Calculated properties

Crystal & Symmetry & Theory & Result \\
\hline
Ti5In2Al & I4/mmm & DFT-r2SCAN & ΔE$_{hull}$ 11 meV/atom; atomisation energy per atom 4.25 eV/atom; Fermi-level density of states 0.83 per eV per atom; Sommerfeld constant without mass enhancement 15.60 mJ/(mol K²); crystallographic density D$_{x}$ 5.72 g/cc \\
tetragonal ZrPtAl$_{5}$ & P4/mmm & DFT-r2SCAN & ΔE$_{hull}$ 51 meV/atom; atomisation energy per atom 4.85 eV/atom; Fermi-level density of states 0.31 per eV per atom; Sommerfeld constant without mass enhancement 5.04 mJ/(mol K²); crystallographic density D$_{x}$ 5.82 g/cc; ΔH$_{f}$ (incl. SOC) -0.660 eV/atom \\